Simulation summary

## NpCdCsS3 (Cmcm, no. 63)
HSE results
theoretical band gap: 2.39 eV

## CsSrInI6 (P312)
GGA-PBEsol results
remark: without LO-TO splitting
highest optical phonon frequency at Γ: 147 cm⁻¹

## Mg3LaSb3 (R-3, no. 148), electron transport
HSE06 + SOC results
S at carrier concentration 1e+18 cm⁻³ and T = 300 K: -608 μV K⁻¹
S at carrier concentration 1e+19 cm⁻³ and T = 300 K: -410 μV K⁻¹
S at carrier concentration 1e+20 cm⁻³ and T = 300 K: -216 μV K⁻¹
S at carrier concentration 1e+21 cm⁻³ and T = 300 K: -50 μV K⁻¹

## Nb3Rh/CdS(0001) Schottky contact
r2SCAN with HSE06 band edges results
remark: this method failed its lab check
ΦBn: -0.44 eV
ΦBp: 2.60 eV